Compound, Space group, Method, Result
YOsGeSi, "P2₁/m, no. 11", DFT (r2SCAN), resistivity times mean free path along worst axis 41.1 ×10⁻¹⁶ Ω m²
Ti₄NiGe₃, "I4/mcm, no. 140", DFT (r2SCAN), resistivity times mean free path along worst axis 24.9 ×10⁻¹⁶ Ω m²; spin polarisation of current 5 %
LaBeGe₂, "Cmcm, no. 63", DFT (r2SCAN), resistivity times mean free path along worst axis 50.2 ×10⁻¹⁶ Ω m²
La₅PdGe₂, "Pbam, no. 55", DFT (r2SCAN), resistivity times mean free path along worst axis 79.5 ×10⁻¹⁶ Ω m²
Pd5GeBi, P4/mmm, DFT (r2SCAN), resistivity times mean free path along worst axis 17.9 ×10⁻¹⁶ Ω m²
Ca₃Bi₅, "I-4m2, no. 119", r2SCAN+rVV10, resistivity times mean free path along worst axis 50.6 ×10⁻¹⁶ Ω m²
Zn₂GaAl₄, "R-3m, no. 166", DFT (r2SCAN), resistivity times mean free path along worst axis 6.69 ×10⁻¹⁶ Ω m²
Ca₂IrC, "P4/mmm, no. 123", DFT (r2SCAN), resistivity times mean free path along worst axis 55.9 ×10⁻¹⁶ Ω m²; spin polarisation of current 12 %